Calculated properties

With r2SCAN meta-GGA, we obtain for YCa<sub>2</sub>SbO<sub>6</sub> [Pc] a one-dimensional r.m.s. amplitude of vibration of calcium atoms at 0 K of 0.047 Å, a one-dimensional r.m.s. amplitude of vibration of yttrium atoms at 0 K of 0.038 Å, a one-dimensional r.m.s. amplitude of vibration of antimony atoms at 0 K of 0.029 Å and a one-dimensional r.m.s. amplitude of vibration of oxygen atoms at 0 K of 0.059 Å. Calculations on SnZn<sub>2</sub>SiP<sub>4</sub> [I-4] with r2SCAN meta-GGA yield a one-dimensional r.m.s. amplitude of vibration of zinc atoms at 0 K of 0.046 Å, a one-dimensional r.m.s. amplitude of vibration of tin atoms at 0 K of 0.037 Å, a one-dimensional r.m.s. amplitude of vibration of silicon atoms at 0 K of 0.048 Å and a one-dimensional r.m.s. amplitude of vibration of phosphorus atoms at 0 K of 0.047 Å. With r²SCAN+U, we obtain for CuNiO<sub>2</sub> (copper nickel oxide) [C2/m] a one-dimensional r.m.s. amplitude of vibration of copper atoms at 0 K of 0.039 Å, a one-dimensional r.m.s. amplitude of vibration of nickel atoms at 0 K of 0.038 Å and a one-dimensional r.m.s. amplitude of vibration of oxygen atoms at 0 K of 0.053 Å. Calculations on alpha-lanthanum disulfide with r2SCAN meta-GGA yield a one-dimensional r.m.s. amplitude of vibration of lanthanum atoms at 0 K of 0.036 Å and a one-dimensional r.m.s. amplitude of vibration of sulfur atoms at 0 K of 0.053 Å. Calculations on SrB<sub>4</sub>O<sub>7</sub> (strontium tetraborate) [Pmn2<sub>1</sub>] with r2SCAN meta-GGA yield a one-dimensional r.m.s. amplitude of vibration of strontium atoms at 0 K of 0.040 Å, a one-dimensional r.m.s. amplitude of vibration of boron atoms at 0 K of 0.048 Å and a one-dimensional r.m.s. amplitude of vibration of oxygen atoms at 0 K of 0.048 Å. Calculations on intermetallic LaCoAl<sub>4</sub> [Pmma] with r2SCAN meta-GGA yield a one-dimensional r.m.s. amplitude of vibration of lanthanum atoms at 0 K of 0.035 Å, a one-dimensional r.m.s. amplitude of vibration of cobalt atoms at 0 K of 0.040 Å and a one-dimensional r.m.s. amplitude of vibration of aluminum atoms at 0 K of 0.052 Å. With r²SCAN+rVV10, we obtain for BaMgSe<sub>2</sub> (barium magnesium selenide) [Pnma] a one-dimensional r.m.s. amplitude of vibration of barium atoms at 0 K of 0.040 Å, a one-dimensional r.m.s. amplitude of vibration of magnesium atoms at 0 K of 0.064 Å and a one-dimensional r.m.s. amplitude of vibration of selenium atoms at 0 K of 0.045 Å. With r²SCAN+U, we obtain for KCoPO<sub>4</sub>·H<sub>2</sub>O [Pc] a one-dimensional r.m.s. amplitude of vibration of potassium atoms at 0 K of 0.062 Å, a one-dimensional r.m.s. amplitude of vibration of cobalt atoms at 0 K of 0.043 Å, a one-dimensional r.m.s. amplitude of vibration of hydrogen atoms at 0 K of 0.139 Å, a one-dimensional r.m.s. amplitude of vibration of phosphorus atoms at 0 K of 0.042 Å and a one-dimensional r.m.s. amplitude of vibration of oxygen atoms at 0 K of 0.063 Å. With r²SCAN+U, we obtain for MnBO<sub>3</sub> [C2/c] a one-dimensional r.m.s. amplitude of vibration of manganese atoms at 0 K of 0.038 Å, a one-dimensional r.m.s. amplitude of vibration of boron atoms at 0 K of 0.051 Å and a one-dimensional r.m.s. amplitude of vibration of oxygen atoms at 0 K of 0.053 Å. With r2SCAN meta-GGA, we obtain for Ba2Cu(PO4)2 [C2/m] a one-dimensional r.m.s. amplitude of vibration of barium atoms at 0 K of 0.037 Å, a one-dimensional r.m.s. amplitude of vibration of copper atoms at 0 K of 0.041 Å, a one-dimensional r.m.s. amplitude of vibration of phosphorus atoms at 0 K of 0.042 Å and a one-dimensional r.m.s. amplitude of vibration of oxygen atoms at 0 K of 0.061 Å. Calculations on La<sub>2</sub>O<sub>2</sub>Se (lanthanum oxyselenide) [P-3m1] with r2SCAN meta-GGA yield a one-dimensional r.m.s. amplitude of vibration of lanthanum atoms at 0 K of 0.032 Å, a one-dimensional r.m.s. amplitude of vibration of oxygen atoms at 0 K of 0.059 Å and a one-dimensional r.m.s. amplitude of vibration of selenium atoms at 0 K of 0.041 Å. Calculations on Na2Mg2FeH8 [Pbam] with r2SCAN meta-GGA yield a one-dimensional r.m.s. amplitude of vibration of sodium atoms at 0 K of 0.071 Å, a one-dimensional r.m.s. amplitude of vibration of magnesium atoms at 0 K of 0.057 Å, a one-dimensional r.m.s. amplitude of vibration of iron atoms at 0 K of 0.042 Å and a one-dimensional r.m.s. amplitude of vibration of hydrogen atoms at 0 K of 0.143 Å.